PtSr₂TeO₆ in I4/m, no. 87 by SevenNet-l3i5 (machine-learned potential) -> cell volume V 278.0 Å³, number of atoms in the cell 20
NiIrGe₂ in Pmn2₁, no. 31 by DFT (PBE) -> cell volume V 121.3 Å³, number of atoms in the cell 8
Ga₂Zn₂Te₅ in P3̄m1, no. 164 by PBE+D3(BJ) -> cell volume V 220.0 Å³, number of atoms in the cell 9
Sn₄Ag₄AuCu₇ in P4̄3m, no. 215 by DFT (PBEsol) -> cell volume V 252.3 Å³, number of formula units Z 1
Hf3TiBi2As2 in P-6m2 by r2SCAN meta-GGA -> cell volume V (16 atoms) 348.7 Å³
Li5MgNi2ScIrO10 in C2 by r2SCAN meta-GGA -> cell volume V (40 atoms) 359.6 Å³, volume per atom 8.990 Å³
RhFe₄ in C2/m, no. 12 by r2SCAN meta-GGA -> cell volume V 124.6 Å³, number of atoms in the cell 10, volume per atom 12.46 Å³
Hg₂La in P6/mmm, no. 191 by r2SCAN meta-GGA -> cell volume V 79.62 Å³, number of atoms in the cell 3